Simulation summary

BiSnIn₆ [P4/mmm] was studied in DFT (r2SCAN), where its unscreened plasma energy of free electrons equals 7.96 eV, its least unscreened plasma energy over polarisations equals 7.83 eV, its lowest plasmon equals 11.31 eV, its plasmonic quality −ε1/ε2 at 633 nm equals 1.6, its sunlight absorbed by an opaque piece equals 14 % and its daylight through a 10 nm film equals 14 %.

Within DFT (r2SCAN), Ni₄Ca₃Si₄ [Immm] is found to have a unscreened plasma energy of free electrons of 3.97 eV, a least unscreened plasma energy over polarisations of 2.66 eV, a lowest plasmon of 15.04 eV, a plasmonic quality −ε1/ε2 at 633 nm of 0.50, a sunlight absorbed by an opaque piece of 39 % and a daylight through a 10 nm film of 40 %.

ZnZr₃C [Cmmm] was studied in DFT (r2SCAN), where its unscreened plasma energy of free electrons equals 3.09 eV, its least unscreened plasma energy over polarisations equals 2.02 eV, its lowest plasmon equals 16.61 eV, its sunlight absorbed by an opaque piece equals 46 %, its daylight through a 10 nm film equals 28 % and its width of hyperbolic range equals 0.00 eV.

In₇Ag₂Sr₃ [R-3m] was studied in DFT (r2SCAN), where its unscreened plasma energy of free electrons equals 5.04 eV, its least unscreened plasma energy over polarisations equals 4.05 eV, its lowest plasmon equals 10.53 eV, its plasmonic quality −ε1/ε2 at 633 nm equals 0.72, its sunlight absorbed by an opaque piece equals 30 % and its daylight through a 10 nm film equals 27 %.

Al₃IrHf₃Si₂ [P-62m] was studied in DFT (r2SCAN), where its unscreened plasma energy of free electrons equals 3.12 eV, its least unscreened plasma energy over polarisations equals 2.28 eV, its lowest plasmon equals 18.91 eV, its sunlight absorbed by an opaque piece equals 45 %, its daylight through a 10 nm film equals 19 % and its width of hyperbolic range equals 0.00 eV.

Ga₃ZnTi₄ [Fmmm] was studied in DFT (r2SCAN), where its unscreened plasma energy of free electrons equals 4.09 eV, its least unscreened plasma energy over polarisations equals 3.42 eV, its lowest plasmon equals 16.20 eV, its sunlight absorbed by an opaque piece equals 46 %, its daylight through a 10 nm film equals 27 % and its width of hyperbolic range equals 0.00 eV.

TiCuAs2 [P4/nmm] was studied in DFT (r2SCAN), where its unscreened plasma energy of free electrons equals 3.86 eV, its least unscreened plasma energy over polarisations equals 2.31 eV, its lowest plasmon equals 18.80 eV, its plasmonic quality −ε1/ε2 at 633 nm equals 0.03, its sunlight absorbed by an opaque piece equals 42 % and its daylight through a 10 nm film equals 20 %.

Ga₃PtY₃Ge₂ [P-62m] was studied in DFT (r2SCAN), where its unscreened plasma energy of free electrons equals 3.47 eV, its least unscreened plasma energy over polarisations equals 3.35 eV, its lowest plasmon equals 14.97 eV, its sunlight absorbed by an opaque piece equals 48 %, its daylight through a 10 nm film equals 19 % and its width of hyperbolic range equals 0.00 eV.

Within DFT (r2SCAN), Ga₂Pt₂ScY [P-3m1] is found to have a unscreened plasma energy of free electrons of 5.04 eV, a least unscreened plasma energy over polarisations of 4.83 eV, a lowest plasmon of 12.41 eV, a plasmonic quality −ε1/ε2 at 633 nm of 0.07, a sunlight absorbed by an opaque piece of 44 % and a daylight through a 10 nm film of 40 %.

antiperovskite Sc3InN [Pm-3m] was studied in DFT (r2SCAN), where its unscreened plasma energy of free electrons equals 2.97 eV, its lowest plasmon equals 0.66 eV, its interband onset equals 1.05 eV, its width of clear window above plasmon equals 0.39 eV, its sunlight absorbed by an opaque piece equals 53 % and its daylight through a 10 nm film equals 26 %.

ScAu8Zn2 [C2/m] was studied in DFT (r2SCAN), where its unscreened plasma energy of free electrons equals 4.75 eV, its least unscreened plasma energy over polarisations equals 4.31 eV, its plasmonic quality −ε1/ε2 at 633 nm equals 0.61, its sunlight absorbed by an opaque piece equals 32 %, its daylight through a 10 nm film equals 21 % and its width of hyperbolic range equals 0.00 eV.

Ag₆Pd₅ [C2/m] was studied in DFT (r2SCAN), where its unscreened plasma energy of free electrons equals 4.95 eV, its least unscreened plasma energy over polarisations equals 4.49 eV, its plasmonic quality −ε1/ε2 at 633 nm equals 0.39, its sunlight absorbed by an opaque piece equals 37 %, its daylight through a 10 nm film equals 30 % and its width of hyperbolic range equals 0.00 eV.

Ga₄Pt₃PdY₂ [P-4m2] was studied in DFT (r2SCAN), where its unscreened plasma energy of free electrons equals 4.28 eV, its least unscreened plasma energy over polarisations equals 2.63 eV, its lowest plasmon equals 14.12 eV, its plasmonic quality −ε1/ε2 at 633 nm equals 0.68, its sunlight absorbed by an opaque piece equals 37 % and its daylight through a 10 nm film equals 37 %.

NiRuIn2 [P4/mmm] was studied in DFT (r2SCAN), where its unscreened plasma energy of free electrons equals 4.51 eV, its least unscreened plasma energy over polarisations equals 4.03 eV, its lowest plasmon equals 12.73 eV, its plasmonic quality −ε1/ε2 at 633 nm equals 0.15, its sunlight absorbed by an opaque piece equals 46 % and its daylight through a 10 nm film equals 33 %.

Within DFT (r2SCAN), Pt₄BaSi₄ [I4/m] is found to have a unscreened plasma energy of free electrons of 2.54 eV, a least unscreened plasma energy over polarisations of 2.47 eV, a lowest plasmon of 13.86 eV, a sunlight absorbed by an opaque piece of 57 %, a daylight through a 10 nm film of 30 % and a width of hyperbolic range of 0.00 eV.

Within DFT (r2SCAN), SnIn₃La₄ [I4/mmm] is found to have a unscreened plasma energy of free electrons of 3.23 eV, a lowest plasmon of 11.78 eV, a plasmonic quality −ε1/ε2 at 633 nm of 0.38, a sunlight absorbed by an opaque piece of 39 %, a daylight through a 10 nm film of 26 % and a width of hyperbolic range of 0.00 eV.

Within DFT (r2SCAN), ZrTi2CuN [P4/mmm] is found to have a unscreened plasma energy of free electrons of 2.99 eV, a least unscreened plasma energy over polarisations of 2.90 eV, a lowest plasmon of 14.25 eV, a sunlight absorbed by an opaque piece of 47 %, a daylight through a 10 nm film of 25 % and a width of hyperbolic range of 0.00 eV.

Within DFT (r2SCAN), In₄Au₃Ca₂ [Pnma] is found to have a unscreened plasma energy of free electrons of 3.41 eV, a least unscreened plasma energy over polarisations of 2.94 eV, a lowest plasmon of 10.99 eV, a plasmonic quality −ε1/ε2 at 633 nm of 0.25, a sunlight absorbed by an opaque piece of 35 % and a daylight through a 10 nm film of 21 %.

Within r²SCAN+rVV10, TaS3 [P21/m] is found to have a unscreened plasma energy of free electrons of 5.19 eV, a least unscreened plasma energy over polarisations of 1.28 eV, a lowest plasmon of 2.93 eV, a width of clear window above plasmon of 0.00 eV and a sunlight absorbed by an opaque piece of 56 %.

Within DFT (r2SCAN), ZrRh2In2 [P-3m1] is found to have a unscreened plasma energy of free electrons of 4.80 eV, a least unscreened plasma energy over polarisations of 4.51 eV, a lowest plasmon of 13.06 eV, a sunlight absorbed by an opaque piece of 45 %, a daylight through a 10 nm film of 28 % and a width of hyperbolic range of 0.00 eV.

Ca4Mg3 [P6/mmm] was studied in DFT (r2SCAN), where its unscreened plasma energy of free electrons equals 4.70 eV, its least unscreened plasma energy over polarisations equals 4.60 eV, its lowest plasmon equals 9.34 eV, its plasmonic quality −ε1/ε2 at 633 nm equals 3.3, its sunlight absorbed by an opaque piece equals 17 % and its daylight through a 10 nm film equals 60 %.

Within DFT (r2SCAN), Hf₃C₂N [P-3m1] is found to have a unscreened plasma energy of free electrons of 5.48 eV, a least unscreened plasma energy over polarisations of 4.28 eV, a lowest plasmon of 17.69 eV, an interband onset of 0.57 eV, a sunlight absorbed by an opaque piece of 51 % and a daylight through a 10 nm film of 59 %.

SnGaNi₂La [P4/nmm] was studied in DFT (r2SCAN), where its unscreened plasma energy of free electrons equals 4.22 eV, its least unscreened plasma energy over polarisations equals 3.68 eV, its lowest plasmon equals 13.60 eV, its plasmonic quality −ε1/ε2 at 633 nm equals 0.33, its sunlight absorbed by an opaque piece equals 42 % and its daylight through a 10 nm film equals 38 %.

Pd₂RhTi [P4/mmm] was studied in DFT (r2SCAN), where its unscreened plasma energy of free electrons equals 4.26 eV, its least unscreened plasma energy over polarisations equals 3.99 eV, its lowest plasmon equals 9.06 eV, its sunlight absorbed by an opaque piece equals 36 %, its daylight through a 10 nm film equals 8 % and its width of hyperbolic range equals 0.00 eV.

Within DFT (r2SCAN), TbRe2SiC [Cmcm] is found to have a unscreened plasma energy of free electrons of 3.32 eV, a least unscreened plasma energy over polarisations of 2.40 eV, a lowest plasmon of 19.38 eV, a plasmonic quality −ε1/ε2 at 633 nm of 0.03, a sunlight absorbed by an opaque piece of 43 % and a daylight through a 10 nm film of 23 %.

Within DFT (r2SCAN), CrTa₃ [Immm] is found to have a unscreened plasma energy of free electrons of 6.06 eV, a least unscreened plasma energy over polarisations of 4.76 eV, a lowest plasmon of 14.86 eV, a sunlight absorbed by an opaque piece of 37 %, a daylight through a 10 nm film of 20 % and a width of hyperbolic range of 0.00 eV.

Zn₄Ca₃Ge₂ [C2/m] was studied in DFT (r2SCAN), where its unscreened plasma energy of free electrons equals 3.79 eV, its least unscreened plasma energy over polarisations equals 3.05 eV, its lowest plasmon equals 13.07 eV, its plasmonic quality −ε1/ε2 at 633 nm equals 0.13, its sunlight absorbed by an opaque piece equals 45 % and its daylight through a 10 nm film equals 26 %.

Ag₆LuO₈Cl [Fm-3m] was studied in DFT (r2SCAN), where its unscreened plasma energy of free electrons equals 2.16 eV, its sunlight absorbed by an opaque piece equals 70 %, its daylight through a 10 nm film equals 55 % and its mean interband ε2 from 800 to 2500 nm equals 4.6.

Within DFT (r2SCAN), ZnRh₅Zr₂B₂ [P4/mbm] is found to have a unscreened plasma energy of free electrons of 3.04 eV, a least unscreened plasma energy over polarisations of 1.13 eV, a lowest plasmon of 13.78 eV, a sunlight absorbed by an opaque piece of 44 %, a daylight through a 10 nm film of 23 % and a width of hyperbolic range of 0.18 eV.

Within DFT (r2SCAN), La2Ni3GaSi4 [P-4m2] is found to have a unscreened plasma energy of free electrons of 4.39 eV, a least unscreened plasma energy over polarisations of 2.36 eV, a lowest plasmon of 15.45 eV, a sunlight absorbed by an opaque piece of 46 %, a daylight through a 10 nm film of 28 % and a width of hyperbolic range of 0.00 eV.

Within DFT (r2SCAN), AlPdIrSc [F-43m] is found to have a unscreened plasma energy of free electrons of 5.89 eV, a lowest plasmon of 15.56 eV, a plasmonic quality −ε1/ε2 at 633 nm of 0.29, a sunlight absorbed by an opaque piece of 40 %, a daylight through a 10 nm film of 45 % and a mean interband ε2 from 800 to 2500 nm of 29.

Within DFT (r2SCAN), Al₂NiHo [Cmcm] is found to have a unscreened plasma energy of free electrons of 3.98 eV, a least unscreened plasma energy over polarisations of 3.14 eV, a lowest plasmon of 15.11 eV, a plasmonic quality −ε1/ε2 at 633 nm of 0.09, a sunlight absorbed by an opaque piece of 43 % and a daylight through a 10 nm film of 24 %.